Computed values

optPBE-vdW run on tetragonal cobalt silicide Co8Si (I4/mmm) finished: total spin moment = 11.07 μB per formula unit
HSE06 run on monoclinic La2C2Se (C2/c) finished: total magnetic moment = 0.00 μB/formula unit